Computed values

orthorhombic Mo-Ir-Co compound Mo3Ir4Co (Cmm2, no. 35); DFT (PBEsol) (remark: without LO-TO splitting); maximum zone-center phonon frequency (no LO-TO splitting): 216 cm⁻¹
orthorhombic strontium platinum germanide Sr3Pt2Ge2 (Immm, no. 71); r2SCAN meta-GGA; wavelength at the reflectance minimum: 740 nm; R at the reflectance dip: 49 %
Ag2MnAuCl8 (P-1); r2SCAN+U; effective density of states in the valence band at 300 K: 1.4e+20 cm^-3; energy offset ΔE to the next same-spin valence band: 0.02 eV; energy separation between the spin-up and spin-down valence-band maxima: 0.10 eV
monoclinic C7H5O2I (P2_1, no. 4); r2SCAN+rVV10; electron effective mass m*: 5.60 m0
TlAgTe (P-6m2); PET-MAD-S 1.6 (machine-learned potential); polycrystalline shear modulus in the Voigt-Reuss-Hill approximation: 10.78 GPa; isotropic Young's modulus in the Voigt–Reuss–Hill (VRH) scheme: 28.76 GPa; elastic stiffness c11: 63.62 GPa; elastic stiffness c12: 44.94 GPa; elastic stiffness c13: 12.32 GPa; elastic stiffness c33: 29.81 GPa
rhombohedral CaInAsSe (R3m, no. 160); r2SCAN meta-GGA; E_f: -1.09 eV/atom
tetragonal Ba-Sr-Mg compound Ba4Sr3Mg (P4/mmm, no. 123); r2SCAN meta-GGA; ρ: 3.03 g/cc
CaHgSi (Cmcm); r2SCAN meta-GGA; ρλ along the worst axis: 36.5 ×10⁻¹⁶ Ω m²
monoclinic ZrO2 (P2_1/c, no. 14), bismuth-for-zirconium substitution (Bi_Zr), Δμ at the growth limit of lowest defect ΔHf; r2SCAN with HSE06 band edges (remark: further charges may be stable); formation energy at the VBM for charge state +1: -0.57 eV; formation energy at the VBM for charge state 0: 1.44 eV; formation energy at the VBM for charge state -1: 3.38 eV
tetragonal Zr-Nb-Rh compound Zr4NbRh3 (P4/mmm, no. 123); r2SCAN meta-GGA; absorption cross section per unit volume of a small sphere in water from 400 to 700 nm: 16 μm²/μm³; absorption cross section per unit volume of a small sphere in water from 700 to 1350 nm: 4.1 μm²/μm³
X1-Lu2SiO5, phosphorus-for-silicon substitution (P_Si); HSE06 hybrid DFT; charge-state transition level (+/-) referenced to the VBM: 5.08 eV; charge-state transition level (+/-) under the CBM: 1.27 eV
monoclinic LuCuSSe (C2/m, no. 12); DFT (PBEsol); E_f: -1.28 eV/atom
Ca2WMoO6 (P21/c); r2SCAN+U shifted to the HSE06 gap; refractive index at 589 nm nearly normal to the ab plane: 2.28; real part of the refractive index at 589 nm with the electric field 43° off the a axis: 2.39; principal refractive index at 589 nm (43° from b): 2.86
tetragonal Ti-Pd-Al compound Ti3PdAl4 (P4/mmm, no. 123); r2SCAN meta-GGA; Pd–Al nearest-neighbor distance: 2.64 Å; Ti–Al nearest-neighbor distance: 2.80 Å
LaMnCoGe2 (I-4m2); HSE06 hybrid DFT; DOS within ~0.4 eV of EF: 0.304 states/eV per atom; spin polarization near EF: -38.26 %; maximum local spin moment: 4.158 μ_B
GeAs2Te4 (R-3m), Fe substituting for Ge, 25% Fe; LDA+U; net spin magnetization integrated over the cell: 4 μ_B; maximum local spin moment: 3.393 μ_B
monoclinic lead magnesium tin sulfide Pb2MgSn3S6 (C2/m, no. 12); DFT (PBEsol); average distance from the Mg site to its 6 nearest neighbors: 2.696 Å
tetragonal lead sulfide PbS2 (I4/mcm, no. 140); r2SCAN meta-GGA; density of states effective mass for electrons: 0.48 m0; conduction band effective density of states Nc at 300 K: 8.3e+18 cm^-3; gap to the next-higher conduction band: 1.44 eV; hole effective mass mp*: 0.21 m0; m*_DOS,h: 0.21 m0; effective density of states in the valence band at 300 K: 2.4e+18 cm^-3
sinoite (Si2N2O), boron–nitrogen defect pair (B_Si–N_O); HSE06 hybrid DFT; Eb (energy released on pairing) for (B_Si–N_O)²⁺ formed from B_Si⁺ + N_O⁺: 1.85 eV; Eb (energy released on pairing) for (B_Si–N_O)⁺ formed from B_Si⁰ + N_O⁺: 1.69 eV; Eb (energy released on pairing) for (B_Si–N_O)⁰ formed from B_Si⁰ + N_O⁰: 1.11 eV; Eb (energy released on pairing) for (B_Si–N_O)⁻ formed from B_Si⁻ + N_O⁰: 0.34 eV; Eb (energy released on pairing) for (B_Si–N_O)²⁻ formed from B_Si⁻ + N_O⁻: -1.28 eV
orthorhombic uranium cobalt silicide U2Co3Si5 (Ibam, no. 72); r2SCAN meta-GGA; Co–Si nearest-neighbor distance: 2.26 Å; U–Si nearest-neighbor distance: 2.80 Å
pyroxene-type BiGaO3; a fit to the RPA's screening (on r2SCAN's bands); screening parameter μ: 1.34 Å⁻¹
tetragonal Ti-Zn-Ga compound TiZn2Ga (P4/mmm, no. 123), in the VZn2Ga lattice; r2SCAN meta-GGA; lowest optical phonon frequency at Γ (imaginary shown as negative): 165.5 cm⁻¹; e-ph resistivity at 300 K (I ∥ ab): 7.853 μΩ cm; ρc (phonon-limited, 300 K): 10.40 μΩ cm; electron-phonon coupling constant λ: 0.163; 300 K electron mean free path: 17.74 nm
ZnCo2N2 (P-3m1), (01-14) surface, no spin; r2SCAN meta-GGA (remark: perhaps lowered by a distortion); surface energy per unit area: 0.90 J m-2
orthorhombic Li-Ca-Bi compound LiCaBi(100) (Pnma, no. 62), 15.4 Å thick; r2SCAN+D3(BJ)-ATM; surface energy per unit area: 1.03 J m-2
trigonal zirconium tungsten molybdenum oxide ZrWMoO8 (P3m1, no. 156); r2SCAN+rVV10; per-atom electron population of the occupied O(2p) states: 4.8; occupied O 2p band center relative to the valence band maximum: -1.90 eV
triclinic VS2IBr (P-1, no. 2); r2SCAN+D3(BJ); lowest optical phonon frequency at Γ (imaginary shown as negative): 66.21 cm⁻¹
orthorhombic ZnSiN2, interstitial hydrogen atom (H_i); HSE06 hybrid DFT; charge-state transition level (+/-) referenced to the VBM: 3.49 eV; charge-state transition level (+/-) under the CBM: 1.34 eV
tetragonal Sr-Pd-Ga-Al compound Sr2PdGa3Al4 (P-4m2, no. 115); r2SCAN meta-GGA; electric field gradient Vzz at Sr: -2.17 ×10²¹ V/m²; asymmetry parameter of the electric field gradient at Sr: 0.29; magnitude of the Sr quadrupole coupling constant: 16.0 MHz; position of the highest-frequency peak in the strontium NQR spectrum: 2.65 MHz; electric field gradient Vzz at Pd: -2.95 ×10²¹ V/m²; asymmetry parameter of the electric field gradient at Pd: 0.00
rhombohedral TlBiPo2 (R-3m, no. 166), 300 K; r2SCAN+rVV10; κ_lat: 1.2 W/(m·K); lattice thermal conductivity without isotope scattering: 1.2 W/(m·K); lattice thermal conductivity of a polycrystal with 100 nm grains: 1.1 W/(m·K); phononic thermal diffusivity: 1.1 mm²/s; volumetric heat capacity at constant volume: 1.12 MJ/(m³ K); mode-heat-capacity-weighted average anharmonic linewidth as a percentage of frequency: 4.8
monoclinic CaGe3Se4 (Pm, no. 6); r2SCAN meta-GGA; electric field gradient Vzz at Ca: 1.14 ×10²¹ V/m²; asymmetry parameter of the electric field gradient at Ca: 0.82; magnitude of the Ca quadrupole coupling constant: 1.13 MHz; position of the highest-frequency peak in the calcium NQR spectrum: 0.224 MHz
non-crystalline In2O3-ZnO (molar ratio 73.9:26.1); r2SCAN+rVV10 (remark: a learned potential made the glass); k_min(300 K) in the Cahill-Pohl model: 0.85 W/(m·K); high-temperature limit of the Cahill-Pohl minimum thermal conductivity: 0.94 W/(m·K); longitudinal sound speed cL: 4.82 km s⁻¹; shear sound velocity: 2.36 km s⁻¹
orthorhombic lanthanum cobalt boride La2CoB10 (Pbam, no. 55); r2SCAN meta-GGA; electric field gradient Vzz at La: 5.74 ×10²¹ V/m²; asymmetry parameter of the electric field gradient at La: 0.32; magnitude of the La quadrupole coupling constant: 28.6 MHz; position of the highest-frequency peak in the lanthanum NQR spectrum: 6.06 MHz; electric field gradient Vzz at Co: 6.11 ×10²¹ V/m²; asymmetry parameter of the electric field gradient at Co: 0.29